Simulation summary

We ran r²SCAN+rVV10 on ZnGeAs<sub>2</sub>(101) with a tetragonal GeO<sub>2</sub>(110) overlayer and found that its work of separation is 0.70 J/m², its shortest distance across is 1.99 Å and its interface dipole is 1.03 eV.
When SnF<sub>4</sub>(001) with a cubic GeTe(100) overlayer is calculated with r²SCAN+rVV10, the work of separation is 0.48 J/m², the shortest distance across is 2.51 Å and the interface dipole is -2.92 eV.
When BaCu<sub>4</sub>S<sub>3</sub>(011) with a Ni<sub>3</sub>S<sub>2</sub>(21-31) overlayer is calculated with r²SCAN+rVV10 (remark: this method failed a lab check: work of separation), the work of separation is 0.956 J/m².
When Ge<sub>2</sub>As<sub>2</sub>Te<sub>5</sub>(0001) with a PbClF(001) overlayer is calculated with r²SCAN+rVV10, the work of separation is 0.23 J/m², the shortest distance across is 3.55 Å and the interface dipole is 0.08 eV.
When Fm-3m SrO(100) on I4/mmm BaO2(001) is calculated with r²SCAN+rVV10, the work of separation is 1.16 J/m², the shortest distance across is 2.37 Å and the interface dipole is -0.657 eV.
When P4132 Nb3Al2C(100) on Fm-3m Co(100) is calculated with r²SCAN+rVV10, the work of separation is 3.98 J/m², the shortest distance across is 1.94 Å and the contact potential is -0.29 eV.
We ran r²SCAN+rVV10 on NiGe(101) with a ScGe(111) overlayer, fit 2 and found that its work of separation is 2.44 J/m², its shortest distance across is 2.27 Å and its contact potential is -0.530 eV.
We ran r²SCAN+rVV10 on the ZrO<sub>2</sub>(110) (polar orthorhombic hafnia structure)/Be(0001) interface (remark: this method failed its lab check) and found that its work of separation is 1.52 J/m², its work of adhesion (at most twice the metal's surface energy) is 1.52 J/m² and its contact angle is 104 degrees.
When AgGaTe<sub>2</sub>(110) with a CdZnTe<sub>2</sub>(112) [zincblende (110)] overlayer, fit 2 is calculated with r²SCAN+rVV10, the work of separation is 0.75 J/m², the shortest distance across is 2.61 Å and the interface dipole is -0.06 eV.
We ran r²SCAN+rVV10 on cubic TaN(100) with a Ti<sub>2</sub>N(210) overlayer and found that its work of separation is 4.48 J/m², its shortest distance across is 1.95 Å and its contact potential is 0.903 eV.
We ran r²SCAN+rVV10 on LaSF(001) with a ScAlN<sub>2</sub>(110) [wurtzite (10-10)] overlayer and found that its work of separation is 0.98 J/m², its shortest distance across is 2.42 Å and its interface dipole is -1.45 eV.
We ran r²SCAN+rVV10 on GeSb<sub>2</sub>Te<sub>4</sub>(0001) with a ZrB<sub>12</sub>(100) overlayer (remark: this method failed a lab check: work of separation) and found that its work of separation is 0.78 J/m².
When MnPt(101) with an Ir(111) overlayer is calculated with r²SCAN+rVV10, the work of separation is 4.50 J/m², the shortest distance across is 2.69 Å and the contact potential is 0.600 eV.
When V<sub>5</sub>Si<sub>3</sub>(101) with a Ti<sub>2</sub>InN(0001) overlayer is calculated with r²SCAN+rVV10, the work of separation is 4.49 J/m², the shortest distance across is 2.39 Å and the contact potential is 0.51 eV.
We ran r²SCAN+rVV10 on the W-terminated W<sub>2</sub>B(001) (CuAl2 structure)/CoAl(110) interface and found that its work of separation is 5.05 J/m², its work of adhesion (at most twice the metal's surface energy) is 5.05 J/m², its contact angle is 27 degrees and its spacing is 2.18 Å.
When HgCdTe<sub>2</sub>(100) [zincblende (110)] with a BaSrTi<sub>2</sub>O<sub>6</sub>(100) [perovskite (110)] overlayer is calculated with r²SCAN+rVV10, the work of separation is 0.568 J/m², the shortest distance across is 2.21 Å and the interface dipole is -0.693 eV.